Formula  Symmetry  Method  Result
hexagonal GdHS  P6₃/mmc  DFT-r2SCAN  NN Gd–H separation 2.20 Å; NN Gd–S separation 2.89 Å
orthorhombic TiCu₅Zn₆  Immm  DFT-r2SCAN  V/N 13 Å³ per atom
tetragonal AgCuCdSnSe₄  I4̄  r2SCAN+rVV10  NN Cu–Se separation 2.42 Å; NN Sn–Se separation 2.58 Å; NN Ag–Se separation 2.62 Å; NN Cd–Se separation 2.64 Å
triclinic C₁₀H₄O₄Pb  P1̄  r2SCAN+rVV10  average Pb Bader charge 1.47 e; average C Bader charge 0.30 e; average O Bader charge -1.25 e